According to RPBE, ZnAs (zinc monoarsenide) in Pbca has an E<sub>f</sub> of -0.1 eV/atom.

At the RPA@r²SCAN level, KHCl<sub>2</sub> in P2<sub>1</sub>/m shows an E<sub>f</sub> of -1.4 eV/atom.

At the r²SCAN+rVV10 level, CeSmSi in I4/mmm shows an E<sub>f</sub> of -0.6 eV/atom.

According to r2SCAN meta-GGA, IrIn3 in Pnma has an E<sub>f</sub> of -0.3 eV/atom.